With DFT-r2SCAN, we obtain for La4CoSnSb (Cmcm) a 5p orbital population per Sb atom (occupied states) of 3.9 and a centroid of the occupied Sb 5p PDOS (E_F = 0) of -2.41 eV.
With DFT-HSE06, we obtain for Ag3ReCl7 (#8) a calculated smallest valence-to-conduction band separation at the same k-point of 2.78 eV.
Calculations on RbAgH2Cl4 (I222) with r2SCAN+rVV10 yield a nearest-neighbour H–Cl distance of 1.56 Å, a nearest-neighbour Ag–Cl distance of 2.62 Å and a nearest-neighbour Rb–Cl distance of 3.28 Å.
Calculations on Bi2GeO5 (Cmc21) with ensemble Monte Carlo (on r2SCAN's valleys corrected by HSE06) yield a transient electron drift velocity averaged over the initial 50 nm at 100 kV/cm and 600 K of 0.10 10⁷ cm/s and an electron v_d at 100 kV/cm, 600 K of 0.10 10⁷ cm/s.
With DFT-r2SCAN, we obtain for Ba3CaSn2(110) surface (#72) (Sn-terminated, with Ba beneath, from the bulk band edges) a surface EA of 2.5 eV.
Calculations on monazite-type YPO4 (at 300 K) with DFT-r2SCAN yield a median mean free path of heat carriers of 16 nm, a median group velocity v_g of the heat carriers of 3.2 km s⁻¹ and a median lifetime of heat-carrying phonons of 4.4 ps.
With an optimally tuned hybrid (PBE-based, with a spin-orbit correction), we obtain for La3AlTe6 (#36) a calculated direct–fundamental bandgap difference (optimally tuned hybrid functional) of 0.15 eV.
Calculations on Sc2MgIr2 (#71) with DFT-r2SCAN yield a Fermi-level DOS projected onto Sc 3d orbitals (per eV per Sc atom) of 0.54 and a Fermi-level DOS projected onto Ir 5d orbitals (per eV per Ir atom) of 0.33.